Crystal & Space group & Method & Total magnetic moment [μB per formula unit] \\
\hline
orthorhombic Al2O5Pb & Cmcm, #63 & r2SCANh & 0.00 \\
monoclinic BaO9V4 & P2/c, #13 & r2SCAN+U & 0.00 \\